Within r²SCAN, KLa3Sc2Ru4As4O5 [P4/mmm] is found to have a computed band gap of 0.0 eV. Ca11C2N10 [P4_2/mnm] was studied in r²SCAN, where its electron mass (in the ab plane) equals 0.56 m_e and its electron mass (along c) equals 0.64 m_e. the strontium silver germanide SrAgGe [Imm2] was studied in r²SCAN, where its field gradient Vzz (Ag) equals 18.6 ×10²¹ V/m², its field gradient's asymmetry (Ag) equals 0.13, its field gradient Vzz (Ge) equals 10.4 ×10²¹ V/m², its field gradient's asymmetry (Ge) equals 0.00, its quadrupole coupling size (Ge) equals 49.3 MHz and its highest NQR line (Ge) equals 8.22 MHz. Within r²SCAN, the zinc tin oxide Zn2Sn3O8 [P6_3mc] (evaluated at temperature T = 300 K) is found to have a lattice thermal conductivity within one 100 nm grain (a) of 5.6 W/(m K), a lattice thermal conductivity within one 100 nm grain (b) of 5.6 W/(m K) and a lattice thermal conductivity within one 100 nm grain (c) of 2.8 W/(m K). VY2AsO8 [I-4m2] was studied in r²SCAN (remark: without LO-TO splitting), where its highest zone-center phonon equals 912 cm-1. Within r²SCAN, Ba2Pd5Ga4 [Fmmm] is found to have a quadrupole coupling size (Ga) of 33.3 MHz and a highest NQR line (Ga) of 16.9 MHz. rhombohedral Bi4Se3 (0001) grown on cubic Nb3Al2C (100) was studied in r2SCAN+rVV10, where its work of separation equals 1.77 J/m², its shortest distance across equals 2.40 Å and its contact potential equals 0.73 eV. Mobile electrons in ordered Mg0.5Cd0.5Se [R3m] was studied in HSE06 + spin-orbit coupling, where its Seebeck coefficient at 300 K (doping 1e+18 per cm³) equals -261 μV/K, its Seebeck coefficient at 300 K (doping 1e+19 per cm³) equals -98 μV/K and its Seebeck coefficient at 300 K (doping 1e+20 per cm³) equals -26 μV/K.